Simulation summary

ThS2Br2 (P-1, No. 2)
functional: r2SCAN+rVV10
computed E_g^dir (with SOC): 2.54 eV

Rb4Au6S5 (P-62c, No. 190)
functional: r2SCAN+rVV10
computed E_g^dir (with SOC): 1.72 eV

In2SnTeO8 (Cmmm, No. 65)
functional: r2SCAN
computed E_g^dir (with SOC): 1.37 eV